Simulation summary

vdW-DF2 predicts that RbScSe$_{2}$O$_{6}$ (P6$_{3}$mc) has a ΔH$_{f}$ of -1.9 eV/atom.
LAK predicts that NbHfSc$_{2}$O (P4/mmm) (remark: doubtful: it includes the strain energy of another functional's geometry) has a ΔH$_{f}$ of -1.1 eV/atom.
r2SCAN meta-GGA gives RbNa$_{2}$C$_{2}$O$_{6}$ (C2/m) a ΔH$_{f}$ of -1.7 eV/atom.
r2SCAN meta-GGA predicts that Co$_{2}$Ho$_{3}$Ge$_{3}$ (Cmcm) has a ΔH$_{f}$ of -0.7 eV/atom.
r2SCAN meta-GGA gives TiHfCSb (P-3m1) a ΔH$_{f}$ of -0.8 eV/atom.
revPBE gives O3-VLiO$_{2}$ a ΔH$_{f}$ of -2.1 eV/atom.
MACE-MPA-0+D3(BJ) (machine-learned potential) gives a two-dimensional crystal of BiSbSeTe$_{2}$ (Cm) (thickness 1 layer) a ΔH$_{f}$ of -0.2 eV/atom.
HSE06 hybrid DFT gives Zn2HfSnO6 (R3) (remark: doubtful: it includes the strain energy of another functional's geometry) a ΔH$_{f}$ of -2.2 eV/atom.
r2SCAN meta-GGA gives Ba5Zr2P3 (P2/m) a ΔH$_{f}$ of -0.9 eV/atom.
rSCAN predicts that Cd$_{2}$ZnSe$_{3}$ (I2$_{1}$2$_{1}$2$_{1}$) (remark: doubtful: it includes the strain energy of another functional's geometry) has a ΔH$_{f}$ of -0.6 eV/atom.
r2SCAN meta-GGA predicts that Ag$_{6}$RaSe$_{4}$ (I4/mmm) has a ΔH$_{f}$ of -0.5 eV/atom.
r2SCAN meta-GGA predicts that RuSr$_{2}$Rb$_{3}$O$_{6}$ (C2/m) has a ΔH$_{f}$ of -1.9 eV/atom.
r2SCAN meta-GGA gives α-Ge$_{3}$N$_{4}$ a ΔH$_{f}$ of -0.2 eV/atom. Experiment gives Ge3N4 (phase not stated) a formation enthalpy of -61.9 kJ/mol, or -0.0917 eV/atom (298 K).
r2SCAN meta-GGA predicts that AuRuTa$_{2}$ (I4/mmm) has a ΔH$_{f}$ of -0.2 eV/atom.
r2SCAN meta-GGA predicts that CaLaAg4 (Imm2) has a ΔH$_{f}$ of -0.3 eV/atom.
r²SCAN+D3(BJ) predicts that Sn$_{2}$HfSe$_{3}$S$_{3}$ (R3) has a ΔH$_{f}$ of -0.8 eV/atom.